Calculated properties

Within r2SCAN meta-GGA, hexagonal V$_{4}$GaC$_{2}$S (P-6m2) is found to have an interband ε2 (3 eV) of 14 and an interband ε2 (5 eV) of 14. amorphous Si$_{22.6}$Ca$_{7.4}$La$_{7}$O$_{63}$ was studied in r2SCAN+rVV10 (remark: a learned potential made the glass), where its electronic dielectric constant equals 2.80 and its static dielectric constant equals 9.45. tetragonal Ca$_{2}$Pt$_{4}$Zn$_{3}$Sn (P-4m2) was studied in DFT (PBEsol), where its density of states within about 0.4 eV of the Fermi level equals 0.365 states/eV per atom. an orthorhombic Pd$_{2}$Al(210) slab (Pnma) (outermost layer PdAl, subsurface Pd) was studied in r2SCAN meta-GGA, where its work function equals 4.7 eV. Within r2SCAN+rVV10, tetragonal TiAl$_{3}$(001) deposited on orthorhombic TiSi(110) is found to have a work of separation of 2.86 J/m², a shortest distance across of 2.40 Å and a contact potential of 0.35 eV. La2RhAuC (P4/mmm) was studied in r2SCAN meta-GGA, where its colour CIELAB (L*) equals 79, its colour CIELAB (a*) equals -4, its colour CIELAB (b*) equals 8 and its colour CIELAB (C*) equals 8. orthorhombic hafnium titanate (P2$_{1}$2$_{1}$2) (temperature: 300 K) was studied in r2SCAN meta-GGA, where its median free path (heat carriers) equals 33 nm, its median speed (heat carriers) equals 2.9 km/s and its median lifetime (heat carriers) equals 9.2 ps. orthorhombic Pd$_{6}$PtAg$_{5}$ (Immm) was studied in r2SCAN meta-GGA, where its mean Bader basin volume (Pd) equals 16.0 Å³, its mean Bader basin volume (Pt) equals 17.7 Å³ and its mean Bader basin volume (Ag) equals 15.3 Å³. monoclinic Sc$_{3}$Zn$_{4}$Al$_{2}$ (C2/m) was studied in r2SCAN meta-GGA, where its magnetisation equals 0.056 T and its spin polarisation at Fermi level equals 10 %. monoclinic Fe$_{2}$Pt$_{3}$Co$_{7}$ (C2/m) was studied in EAM (force field), where its bulk modulus equals 186 GPa. Within r2SCAN meta-GGA, the (20-1) surface of Sr2ZnRuO6 (C2/m) (ending in Zn over SrO2) is found to have a work function of 4.0 eV. Within r2SCAN meta-GGA, RhGeO4 (I41md) is found to have a colour CIELAB (L*) of 53, a colour CIELAB (a*) of -3, a colour CIELAB (b*) of 0.00 and a colour CIELAB (C*) of 3. The (110) surface of Cs2AgIrCl6 (Fm-3m) (10.7 Å film) was studied in HSE06 hybrid DFT, where its mean distance to the nearest neighbour equals 2.617 Å, its distance between the film's outermost nuclei equals 10.59 Å and its shortest distance between two atoms equals 2.317 Å. orthorhombic W$_{4}$B$_{3}$ (Imm2) was studied in DFT (PBEsol), where its formation energy equals -0.4 eV per atom. tetragonal Sc$_{5}$Rh$_{4}$In (P4/mmm) was studied in r2SCAN meta-GGA, where its colour CIELAB (L*) equals 73, its colour CIELAB (a*) equals 5, its colour CIELAB (b*) equals 10 and its colour CIELAB (C*) equals 11. hexagonal BaAg$_{5}$(11-21) deposited on tetragonal NbGa$_{3}$(112) was studied in r2SCAN+rVV10, where its work of separation equals 1.93 J/m², its shortest distance across equals 2.69 Å and its contact potential equals -1.04 eV. orthorhombic NbW$_{2}$MoC$_{4}$ (Cmm2) was studied in HSE06 hybrid DFT, where its computed band gap equals 0.0 eV. Within r2SCAN+rVV10, cubic CsH(110) deposited on trigonal Li$_{2}$ZrF$_{6}$(10-10) is found to have a work of separation of 0.38 J/m², a shortest distance across of 1.86 Å and an interface dipole of -0.86 eV. Within r2SCAN meta-GGA, tetragonal PtAu$_{2}$Zn (P4/mmm) is found to have an absorption of a small sphere in water (400 to 700 nm) of 16 μm²/μm³ and an absorption of a small sphere in water (700 to 1350 nm) of 4.3 μm²/μm³. Within r2SCAN with HSE06 band edges, the Ir–AlGaN$_{2}$(10-10) interface (remark: this method failed its lab check) is found to have an electron barrier of 2.34 eV and a hole barrier of 1.84 eV. hexagonal U$_{2}$OsAl$_{3}$ (P6$_{3}$/mmc) was studied in r2SCAN meta-GGA, where its rms displacement along one axis at 298 K (U) equals 0.073 Å, its rms displacement along one axis at 298 K (Os) equals 0.068 Å and its rms displacement along one axis at 298 K (Al) equals 0.075 Å. Within r2SCAN with HSE06 band edges, Ni on InGaAs2(001) (remark: this method failed a lab check: a barrier's change between two contacts on one III–V crystal; this method failed a lab check: a barrier's change between two nitrides or other such compounds on Si or Ge) is found to have a hole barrier of 0.47 eV. tetragonal BaLa$_{2}$Sb$_{2}$ (P4/mbm) was studied in r2SCAN+rVV10, where its states at the Fermi level equals 0.76 per eV per atom. Electrons in K2NaGaAs2 (Ibam) was studied in r2SCAN + SOC, where its Seebeck coefficient at 600 K (doping 1e+18 per cm³) equals -608 μV/K, its Seebeck coefficient at 600 K (doping 1e+19 per cm³) equals -416 μV/K, its Seebeck coefficient at 600 K (doping 1e+20 per cm³) equals -254 μV/K and its Seebeck coefficient at 600 K (doping 1e+21 per cm³) equals -126 μV/K. Within r2SCAN meta-GGA, tetragonal MgMnRh$_{4}$Al$_{2}$ (P4/mmm) is found to have a field gradient Vzz (Mg) of -0.04 ×10²¹ V/m². monoclinic CsKFeCl$_{4}$ (P2$_{1}$) was studied in r2SCAN+U+rVV10 shifted to the HSE06 gap, where its onset of direct absorption at 1 per μm equals 3.95 eV, its computed onset above band gap equals 0.32 eV, its onset of direct absorption at 10 per μm equals 5.87 eV, its direct absorption at 589 nm equals 0.00 per μm and its efficiency of an ideal solar cell 0.5 μm thick by direct absorption equals 0.1 %. hexagonal ZrRhGa (P-62m) was studied in r2SCAN meta-GGA, where its nearest neighbours (Rh–Ga) equals 2.58 Å and its nearest neighbours (Zr–Rh) equals 2.78 Å. Within r2SCAN meta-GGA, Fe3Co5 (Im-3m) is found to have a mean Bader charge (Fe) of 0.26 e and a mean Bader charge (Co) of -0.16 e. a hexagonal BN(0001)/cubic GaSb(110) stack was studied in r2SCAN+rVV10 with HSE06 band edges, where its valence offset (film less substrate) equals -2.12 eV and its conduction offset (film less substrate) equals 2.78 eV. Within r2SCAN+rVV10 shifted to the HSE06 gap, rhombohedral NaLi$_{2}$AsI$_{6}$ (R3) is found to have a refractive index at long wavelengths of 2.42, an electronic permittivity of 5.84, a refractive index at 589 nm of 2.67, a birefringence at long wavelengths of 0.005, a birefringence at 589 nm of 0.014 and a Abbe number of 6.3. Within r2SCAN meta-GGA, Sr3Zn2In4 (C2/m) is found to have an absorption of a small sphere in water (400 to 700 nm) of 19 μm²/μm³ and an absorption of a small sphere in water (700 to 1350 nm) of 5.5 μm²/μm³. Within r2SCAN meta-GGA, tetragonal SrCa$_{4}$Mg (P4/mmm) is found to have a bulk modulus of 18 GPa.